r²SCAN+rVV10 gives AuSnBi2 [No. 129] a product of resistivity and electron mean free path along the least favourable axis of 36.9 ×10⁻¹⁶ Ω m².

r²SCAN with HSE06's shift gives Se72As23Ge5 glass (remark: a learned potential made the glass) an index of refraction (n) for 1550 nm light of 2.698.